Calculated properties

Q: What does r²SCAN give for CsCl-type DyMg?
A: The reflectance (λ = 450 nm) is 57 %, the reflectance (λ = 550 nm) is 55 %, the reflectance (λ = 633 nm) is 55 % and the reflectance (λ = 650 nm) is 54 %.

Task: estimate the r²SCAN result for TiMnFe in Imma.
Answer: 400–700 nm absorption cross section per volume of a sphere in water in the small-particle limit 13 μm²/μm³ and 700–1350 nm absorption cross section per volume of a sphere in water in the small-particle limit 3.8 μm²/μm³

Task: estimate the r2SCAN+rVV10 result for the (100) facet of Cu2HgSnTe2Se2 in C2 (terminated by a half layer of Cu over TeSe).
Answer: scalar surface stress ½ Tr f (positive if tensile) 0.2 N/m

Q: What does LDA give for CuGaSnSe<sub>4</sub> in I-4, #82 (+2% biaxial strain in the (001) plane)?
A: The theoretical direct band gap is 0.454 eV.